Simulation summary

formula & space group & theory & formation energy relative to the convex hull [meV/atom] & energy of cohesion [eV per atom] & volumetric mass density [g/cm3] & lab value \\
\hline
trizinc diphosphate & P$\bar{1}$ & DFT (r2SCAN) & 14 & 4.73 & 4.41 & Zn3(PO4)2 (monoclinic): density 4 g/cm³ (288 K) \\